First-principles data

When tetragonal double perovskite AgAuCl₆Cs₂ is calculated with r2SCAN+rVV10, the density ρ is 4.57 g/cm^3, the energy above the lowest-energy combination of other phases is -16 meV per atom and the cohesive energy of the solid is 3.02 eV atom⁻¹.

We ran r2SCAN+rVV10 on Rb2ThCl6 (space group Fm-3m) and found that its density ρ is 3.60 g/cm^3 and its cohesive energy of the solid is 4.25 eV atom⁻¹.